| compound | symmetry | functional | result |
|---|---|---|---|
| LaIrZn2 | R3m | DFT-r2SCAN | Ir–Zn nearest-neighbor distance 2.52 Å; nearest-neighbour spacing d(Zn–Zn) 2.66 Å; La–Zn nearest-neighbor distance 2.99 Å |
| Sb3PoBr7 | Cm | r2SCAN+rVV10 | Sb–Br nearest-neighbor distance 2.68 Å; Sb–Po nearest-neighbor distance 2.98 Å |
| Y3Mg3Au2Al | P-62m | DFT-r2SCAN | Mg–Al nearest-neighbor distance 2.80 Å; Mg–Au nearest-neighbor distance 2.92 Å; Y–Au nearest-neighbor distance 3.08 Å |
| Nb3WTe7Se | R3m | r2SCAN+rVV10 | W–Se nearest-neighbor distance 2.60 Å; W–Te nearest-neighbor distance 2.75 Å; Nb–Te nearest-neighbor distance 2.79 Å |